Simulation summary

- GeSb4Se7 (No. 164): DFT (LDA) volume of the conventional unit cell (12 atoms) 294.2 Å³
- In3Y2SbTe6 (No. 8): DFT (r2SCAN) conventional cell volume (Z = 2) 840.0 Å³, volume per atom 35.00 Å³
- RbAgTe (P-6m2): PET-OMAD-S (machine-learned potential) volume of the unit cell 101.0 Å³, number of formula units Z 1, volume per atom 33.66 Å³
- ordered Cd0.25Zn0.75S (No. 38): PET-MAD-S 1.6 (machine-learned potential) volume of the conventional unit cell 335.2 Å³, number of atoms in the cell 16
- GeSiO3 (R-3): LC-ωPBE+SOC cell volume (hexagonal axes, Z = 6) 391.0 Å³
- GaHf11N12 (P3m1): DFT (r2SCAN) cell volume 288.5 Å³, number of atoms in the cell 24
- lead metastannate (No. 74): DFT (r2SCAN) unit-cell volume 270.2 Å³, number of formula units Z 4
- RbCdSbBr3Cl3 (No. 1): DFT (PBEsol) volume of the unit cell (Z = 1) 310.2 Å³